Calculated properties

CsZn4As3 (P4/mmm), Rb substituting for Cs, 1 in 4 by DFT-PBEsol => substitution energy 0.1 eV
chalcopyrite CuBSe2 (I-42d), Ru_Cu center, 1 in 8 by DFT-HSE06 (remark: doubtful: it includes the strain energy of another functional's geometry) => substitution energy 2.5 eV
alpha′-Ag3In, Cu_In center, 1 in 8 by DFT-PBEsol (remark: doubtful) => substitution energy 0.5 eV
HfFe4Al (F-43m), vanadium atom occupying a Hf lattice site, 1 in 4 by DFT-r2SCAN (remark: doubtful) => substitution energy 0.5 eV
CsCrP2S7 (C2), As_S center (site 1 of 4), 1 in 28 by DFT-PBEsol => substitution energy 1.5 eV
PdAl2 (Fm-3m), Sb_Pd center, 1 in 16 by DFT-r2SCAN (remark: doubtful) => substitution energy 1.8 eV
Zr2Ag (I4/mmm), Au substituting for Ag, 1 in 9 by MACE-MPA-0 (machine-learned potential) => substitution energy -0.9 eV
LaPdGeN (P4/nmm), O_N center, 1 in 8 by DFT-HSE06 (remark: doubtful: it includes the strain energy of another functional's geometry) => substitution energy -2.4 eV
In2GaAlAs4 (R3m), Sn_Al center, 1 in 4 by SevenNet-l3i5 (machine-learned potential) => substitution energy 0.9 eV
Ti2Pt9Ge (P4/mmm), Au_Pt center (site 1 of 4), 1 in 18 by DFT-HSE06 => substitution energy 1.1 eV
Fe2Co3 (I4/mmm), Ir_Co center (8-fold site), 1 in 15 by mBEEF (remark: doubtful: it includes the strain energy of another functional's geometry) => substitution energy 0.2 eV
thortveitite (Sc2Si2O7), C_Si center, 1 in 6 by DFT-r2SCAN => substitution energy 6.6 eV
Hf3Se (Cmcm), Zr_Hf center (15-fold site), 1 in 18 by DFT-HSE06 => substitution energy -0.3 eV
La3YPt8 (Cm), Ag substituting for Pt (site 1 of 4), 1 in 24 by r2SCAN+rVV10 => substitution energy 1.6 eV
6R-TaSe2 (R3m), Sr substituting for Ta (site 1 of 2), 1 in 8 by PET-MAD-S 1.6 (machine-learned potential) (remark: doubtful: it includes the strain energy of another functional's geometry) => substitution energy 0.8 eV
Nb2Ge (I4/mcm), Ti_Nb center, 1 in 16 by r2SCAN+SOC => substitution energy -0.4 eV